1. K3TaSeS3 (R3m): r2SCAN+rVV10 K_0 21 GPa
2. ordered Hg0.5Cd0.5O (R-3m), N atom occupying an O lattice site, in equilibrium with the phases into which the crystal would decompose: r2SCAN with HSE06 band edges ΔH_f (E_F = E_VBM + E_g/2) 4.25 eV
3. Sr2CaInO (P4/mmm): HSE06 stiffness matrix element C44 45.37 GPa, ν_H 0.200, isotropic aggregate V_P 4.481 km s⁻¹, polycrystalline shear wave velocity 2.746 km s⁻¹, elastic Debye temperature θ_D 301.8 K
4. CaFeSn(PO4)3 (R3c), at 300 K: r2SCAN+U median v_g of heat-carrying phonons 3.0 km s⁻¹
5. TiSi2C3 (P3m1), -0.5% biaxial strain in the (10-10) plane: r2SCAN frequency of the lowest Γ-point optical mode (negative values denote imaginary frequencies) 140.9 cm-1, average lattice thermal conductivity at room temperature 138.0 W m⁻¹ K⁻¹, lattice thermal conductivity perpendicular to the c axis at room temperature 174.0 W m⁻¹ K⁻¹, κ_L along the c axis at room temperature 65.91 W m⁻¹ K⁻¹, average κ_L at room temperature (isotopically pure) 158.0 W m⁻¹ K⁻¹
6. monoclinic HfO2 (P2_1/c), Nb atom occupying a Hf lattice site: r2SCAN with HSE06 band edges number of unpaired spins in charge state +1 0.00, number of unpaired spins in charge state 0 1, number of unpaired spins in charge state -1 2, number of unpaired spins in charge state -2 1
7. Sr2Ir5Ga4 (Fmmm): r2SCAN mean Sr Bader volume 17.9 Å³, mean Ir Bader volume 23.4 Å³, mean Ga Bader volume 14.0 Å³
8. Mg8PdAu2 (Immm): r2SCAN EFG tensor eigenvalue V_zz for Pd -3.31 ×10²¹ V/m², EFG asymmetry parameter η at the Pd site 0.87, modulus of the palladium nuclear quadrupole coupling e²Qq/h 52.8 MHz, highest Pd NQR frequency 14.3 MHz